r²SCAN, with independent particles gives the hafnium zirconium nitride HfZrN2 (space group No. 166) an extinction coefficient k of the film at 365 nm of 0.79 and a n (film, λ = 365 nm) of 0.80.
r²SCAN, with independent particles gives the zirconium iron germanide Zr2Fe3Ge (space group No. 194) an extinction coefficient k of the film at 365 nm of 2.75 and a n (film, λ = 365 nm) of 2.45.
r²SCAN, with independent particles predicts that Sc2SbTe (space group No. 166) has an extinction coefficient k of the film at 365 nm of 1.78 and a n (film, λ = 365 nm) of 2.85.
r²SCAN with the gap of HSE06, with independent particles predicts that the rubidium manganese hydride Rb3MnH5 (space group No. 140) has an extinction coefficient k of the film at 365 nm of 0.00 and a n (film, λ = 365 nm) of 1.82.
r²SCAN+rVV10 with the gap of HSE06, with independent particles gives Pb3Se2S (space group P-3m1) an extinction coefficient k of the film at 365 nm of 4.32 and a n (film, λ = 365 nm) of 3.70.